Simulation summary

[PET-OMat-S (machine-learned potential)] Fe5Pd4Pt (space group P4/mmm): unit cell volume = 138.3 Å³, number of formula units Z = 1
[r²SCAN+rVV10] Al4Ni2SiZr (space group I4/mmm): cell volume = 225.4 Å³, number of formula units Z = 2, volume per atom = 14.09 Å³
[PET-OMat-S (machine-learned potential)] Ba2MnO6V (space group Pmm2): unit cell volume = 135.0 Å³, number of formula units Z = 1
[GGA-PBE] cubic PbZrO3 (space group Pm-3m): cell volume = 73.42 Å³, number of atoms in the cell = 5
[GGA-PBEsol] Sr2TiSnO6 (space group P4/mmm): cell volume = 125.9 Å³, number of atoms in the cell = 10, volume per atom = 12.59 Å³
[GGA-PBEsol] CaAuSb (space group P63/mmc): volume of the unit cell (6 atoms) = 148.7 Å³
[GGA-PBE] C4Ta3Ti (space group P4/mmm): conventional cell volume = 87.94 Å³, number of formula units Z = 1, volume per atom = 10.99 Å³
[PET-OMat-S (machine-learned potential)] anosovite-type tantalum(V) nitride: unit cell volume = 416.4 Å³, number of formula units Z = 4
[TPSS] zinc-blende aluminum antimonide: conventional cell volume = 239.3 Å³, number of formula units Z = 4, volume per atom = 29.91 Å³
[r²SCAN] dichromium phosphide (Cr2P) (space group P-62m): unit cell volume (9 atoms) = 118.7 Å³
[MACE-MPA-0 (machine-learned potential)] AsGaIn2N2 (space group P3m1): cell volume V (Z = 1) = 109.8 Å³, volume per atom = 18.30 Å³
[HSE] melilite-type barium magnesium disilicate: conventional cell volume = 365.9 Å³, number of formula units Z = 2